Formula, Space group, Case, Method, Remark, Result
trigonal SnHg3Te2F6, #164, -, r2SCAN+rVV10, -, 5s orbital population per Te atom (occupied states) 1.9; centre of gravity of the occupied Te 5s states with respect to the top of the valence band -10.15 eV; 5p orbital population per Te atom (occupied states) 4.3; centre of gravity of the occupied Te 5p states with respect to the top of the valence band -1.42 eV; 2p orbital population per F atom (occupied states) 5.7; centre of gravity of the occupied F 2p states with respect to the top of the valence band -2.47 eV
beta-Si3N4, P63/m, Mg on Si's site next to a vacancy of N, HSE, -, metastable (+1/0) donor level above the valence band 1.66 eV; metastable (+1/0) donor level below the conduction band 4.12 eV; metastable (0/-1) acceptor level above the valence band 0.96 eV; metastable (0/-1) acceptor level below the conduction band 4.82 eV
MnFeNi6, P4/mmm, -, EV93, -, density of states N(E) averaged over approximately EF ± 0.4 eV 0.703 states/eV per atom; spin polarization P close to the Fermi level -32.43 %; highest spin moment of any atom 3.365 μ_B
monoclinic RbVO8P2, #14, -, r²SCAN, -, elastic tensor component C11 115 GPa; elastic tensor component C12 22.3 GPa; elastic tensor component C13 12.6 GPa; elastic tensor component C22 65.7 GPa; elastic tensor component C23 10.4 GPa; elastic tensor component C33 37.3 GPa
AlxGa1−xN (x = 0.125)–In0.1875Al0.6875Ga0.125N heterointerface on GaN(0001), -, -, HSE06 + SOC, -, conduction band offset of In0.1875Al0.6875Ga0.125N with respect to Al0.125Ga0.875N 0.0925 eV; computed bandgap of Al0.125Ga0.875N 3.47 eV; computed bandgap of In0.1875Al0.6875Ga0.125N 3.78 eV
orthorhombic B4BiAsSb2, #38, -, LAK, -, optical absorption threshold at 10 per micron 2.936 eV; reflectance R at λ = 589 nm 31.49 %; refractive index at 589 nm 3.557; Im(ñ) at 589 nm 0.059; refractive index at 193 nm 2.184; Im(ñ) at 193 nm 3.089
monoclinic Zn2BeHg2MgS6, #8, -, SevenNet-0 (machine-learned potential), -, modulus of rigidity (Hill average) 22.28 GPa; VRH Young's modulus 59.33 GPa; max. Γ phonon freq. (computed cell) 516.4 cm-1; excess enthalpy over a mechanical mixture of Cm MgHg2Zn3S6 and Cm MgHg2Be3S6 12.43 meV/atom; Poisson's ratio (Voigt–Reuss–Hill average) 0.331; polycrystalline longitudinal sound velocity 4.275 km s⁻¹
hexagonal GaSc4SiN2, #187, -, r²SCAN, -, unscreened Drude plasma energy 3.93 eV; lowest of the three principal unscreened plasma energies 1.26 eV; energy of the lowest plasmon mode 13.80 eV; plasmonic quality factor −ε1/ε2 at 633 nm 0.09; solar energy absorption of an opaque layer 45 %
hexagonal Sn3Ag2Au, #194, -, GGA-PBEsol, -, density of states N(E) averaged over approximately EF ± 0.4 eV 0.349 states/eV per atom
tetragonal CuMgAs, #129, Mg_i defect, HSE, further charges may be stable, (+2/+1) double donor level above the valence band 0.18 eV; (+2/+1) double donor level below the conduction band 0.05 eV; (+1/0) donor level above the valence band 0.22 eV; (+1/0) donor level below the conduction band 0.01 eV
Fr3LaCl6, P42/m, -, r2SCAN+rVV10, -, mean atoms-in-molecules (AIM) basin volume for Fr 41.9 Å^3; mean atoms-in-molecules (AIM) basin volume for La 20.4 Å^3; mean atoms-in-molecules (AIM) basin volume for Cl 35.4 Å^3
double perovskite InNaCs2Cl6, -, -, r²SCAN, -, enthalpy of formation -1.98 eV per atom